Calculated properties

At the DFT (r2SCAN) level, TaW2ReB4 [Pmm2, #25] shows a shear modulus of 177.6 GPa and a Young's modulus of 455 GPa.
At the r2SCAN+rVV10 level, tripotassium arsenide (K3As) [P6_3/mmc, #194] shows a shear modulus of 8 GPa and a Young's modulus of 20 GPa.
According to DFT (r2SCAN), CaTi3N4 [C2/m, #12] has a shear modulus of 162 GPa and a Young's modulus of 386 GPa.
At the DFT (PBE) level, Zr2Ga [I4/mcm] shows a shear modulus of 51 GPa and a Young's modulus of 133 GPa.
According to r2SCAN+rVV10, BaGdCuSe3 [Cmcm, #63] has a shear modulus of 27 GPa and a Young's modulus of 70 GPa.
According to r2SCAN+rVV10, TlMn2CrO6 [Cmcm, #63] has a shear modulus of 33 GPa and a Young's modulus of 87 GPa.
According to DFT (r2SCAN), Ra3BaSi2O4 [P2_1/m, #11] has a shear modulus of 23 GPa and a Young's modulus of 58 GPa.
According to r2SCAN+rVV10, Cs2NaGaP2 [Ibam, #72] has a shear modulus of 16 GPa and a Young's modulus of 39 GPa.